Task: estimate the WC result for PdPt2AsTe [No. 11].
Answer: density of states within about 0.2 eV of the Fermi energy 0.481 states/eV per atom

Q: What does vdW-DF2 give for Sr2CdGeN [No. 11] (-1% (001) biaxial strain)?
A: The density of states within about 0.2 eV of the Fermi energy is 0.455 states/eV per atom.

Q: What does SOGGA give for Hf2Rh2Zn [No. 71]?
A: The density of states within about 0.2 eV of the Fermi energy is 0.707 states/eV per atom.

Q: What does AM05 give for SnV2Te4 [C2/m]?
A: The density of states within about 0.2 eV of the Fermi energy is 0.574 states/eV per atom.

Q: What does v2-sregTM give for L12 CrPt3 [No. 221] (+1.5% (110) biaxial strain)?
A: The density of states within about 0.2 eV of the Fermi energy is 1.225 states/eV per atom, the Fermi-surface average of v_F is 2.832 10⁵ m/s, the spin polarisation in the vicinity of the Fermi level is 51.52 % and the maximum spin magnetic moment on a single atom is 2.877 μB.
Experimentally, unstrained CrPt3 (Pm-3m) has an ordered moment of 2.22 μB (for Cr, 300 K, ordered alloy).

Q: What does DFT (r2SCAN) give for Ca2Ir3Si [No. 166]?
A: The density of states within about 0.2 eV of the Fermi energy is 0.559 states/eV per atom, the direction-averaged Drude plasma frequency is 3.890 eV, the intraband plasma energy for polarisation parallel to the basal plane is 3.580 eV, the free-carrier plasma energy in the c direction is 4.448 eV, the directionally averaged resistivity–mean free path product is 14.96 10⁻¹⁶ Ω m² and the in-plane ρ_0 × λ (⊥ c) is 16.34 10⁻¹⁶ Ω m².

Q: What does r2SCAN-L give for Pu2Pt2Ge [No. 127] (remark: not the ground state)?
A: The density of states within about 0.2 eV of the Fermi energy is 1.467 states/eV per atom, the spin polarisation in the vicinity of the Fermi level is 72.78 % and the maximum spin magnetic moment on a single atom is 4.920 μB.

Q: What does WC give for FeNi [No. 221] (lattice parameters set to FePd values)?
A: The density of states within about 0.2 eV of the Fermi energy is 1.803 states/eV per atom, the Fermi-surface average of v_F is 2.469 10⁵ m/s, the spin polarisation in the vicinity of the Fermi level is -80.15 % and the maximum spin magnetic moment on a single atom is 3.009 μB.
In the lab, unstrained Fe0.5Ni0.5 (alloy, Fm-3m) shows an ordered moment of 2.54 μB (single crystal, for Fe, 300 K, disordered, neutron scattering).